Task: estimate the r2SCAN result for Ba₃FeN₃ [P6₃/m, #176] (remark: With all its spins parallel, the crystal lies 53 meV per spin above this order in r2SCAN, which is far more than in the model. So its spins don't follow the model, and none of these values can be relied on).
Answer: paramagnetic Curie–Weiss temperature -140 K

Task: estimate the r2SCAN+rVV10 result for MnSb₄SeS₆ [C2/m, #12].
Answer: paramagnetic Curie–Weiss temperature -89 K

Task: estimate the r2SCAN+rVV10 result for KLiTcCl6 [P-31c].
Answer: paramagnetic Curie–Weiss temperature -17 K

Task: estimate the r2SCAN+U result for K₂CoV₂O₇ [P4̄2₁m, #113].
Answer: paramagnetic Curie–Weiss temperature 2.5 K

Task: estimate the r2SCAN result for Rh₂NiGe [Fmmm, #69].
Answer: paramagnetic Curie–Weiss temperature 169 K

Q: What does r2SCAN give for Li₄GaRuO₆ [C2, #5]?
A: The paramagnetic Curie–Weiss temperature is -137 K.

Q: What does r2SCAN+U give for Ba₃Ti₂VO₈ [P3̄m1, #164]?
A: The paramagnetic Curie–Weiss temperature is -25 K.

Task: estimate the r2SCAN+rVV10 result for Sr₂VS₄ [P2₁/m, #11] (remark: Some of its fitted couplings may be false, so none of these values can be relied on).
Answer: paramagnetic Curie–Weiss temperature -11 K

Q: What does r2SCAN+U give for Co₂CrO₅ [C2/c, #15] (remark: Some of its fitted couplings may be false, so none of these values can be relied on)?
A: The paramagnetic Curie–Weiss temperature is 28 K.

Task: estimate the r2SCAN+U result for KNiH₉C₂O₁₀ [P1̄, #2].
Answer: paramagnetic Curie–Weiss temperature -1.6 K

Task: estimate the r2SCAN+U result for NiCoGeO₄ [Imma, #74].
Answer: paramagnetic Curie–Weiss temperature 27 K

Task: estimate the r2SCAN result for Na3Fe2Cl8 [C2/m].
Answer: paramagnetic Curie–Weiss temperature 4.8 K

Task: estimate the r2SCAN+rVV10 result for Na₂AgCeCl₈ [P1̄, #2].
Answer: paramagnetic Curie–Weiss temperature -24 K

Task: estimate the r2SCAN+U result for KFe(HPO₃)₂ [P6₃mc, #186].
Answer: paramagnetic Curie–Weiss temperature -53 K

Q: What does r2SCAN give for BaMgIrO6 [P312]?
A: The paramagnetic Curie–Weiss temperature is -47 K.

Q: What does r2SCAN give for Sr2InRhO6 [P21/c]?
A: The paramagnetic Curie–Weiss temperature is 6.1 K.

Q: What does r2SCAN+U give for NaNi2H3S2O10 [C2/m]?
A: The paramagnetic Curie–Weiss temperature is 9.1 K.

Task: estimate the r2SCAN+U+rVV10 result for LiTi₂Cl₆ [C2/m, #12].
Answer: paramagnetic Curie–Weiss temperature 611 K

Q: What does r2SCAN+U+rVV10 give for Cs2WBr2F4 [I4/mmm]?
A: The paramagnetic Curie–Weiss temperature is -5.7 K.

Task: estimate the r2SCAN result for HfTiGa2 [I41md] (remark: The state that began with all its spins parallel has lost its moments, and lies 10 meV per spin above this order in r2SCAN, which is far less than parallel spins do in the model. So its spins don't follow the model, and none of these values can be relied on).
Answer: paramagnetic Curie–Weiss temperature -114 K

Q: What does r2SCAN+U+rVV10 give for NiPt(NH₃)₄(C₂O₄)₂·4H₂O [I222, #23]?
A: The paramagnetic Curie–Weiss temperature is -1.4 K.

Q: What does r2SCAN+U give for Na2InMoF8 [Cmmm]?
A: The paramagnetic Curie–Weiss temperature is 0.43 K.

Task: estimate the r2SCAN result for hexagonal FeInO₃.
Answer: paramagnetic Curie–Weiss temperature -1140 K